With r²SCAN+rVV10, we obtain for SnMoSe5 in P1 a unit-cell volume (Z = 8) of 1389 Å³ and a volume per atom of 24.80 Å³.
With PBEsol, we obtain for Hg4Se3Te in Pmm2 a unit-cell volume of 242.8 Å³ and a number of formula units Z of 1.
Calculations on NpCuPO in P4/nmm with PET-OMat-S (machine-learned potential) yield a unit-cell volume of 116.3 Å³, a number of atoms in the cell of 8 and a volume per atom of 14.53 Å³.
With r2SCAN, we obtain for CoAlSi in Pnma a unit-cell volume of 157.1 Å³ and a number of formula units Z of 4.
Calculations on Na<sub>2</sub>LiInF<sub>6</sub> (sodium lithium indium fluoride) in Fm-3m with PBEsol yield a unit-cell volume of 520.9 Å³ and a number of atoms in the cell of 40.
Calculations on RbAg<sub>3</sub>Al<sub>2</sub> intermetallic in P6/mmm with r2SCAN yield a unit-cell volume (6 atoms) of 131.6 Å³ and a volume per atom of 21.94 Å³.
With MACE-MPA-0 (machine-learned potential), we obtain for LaNiAl in C2/m a unit-cell volume (12 atoms) of 253.5 Å³.
With PBEsol, we obtain for PdSeS in P2<sub>1</sub>/c a unit-cell volume (Z = 4) of 235.4 Å³.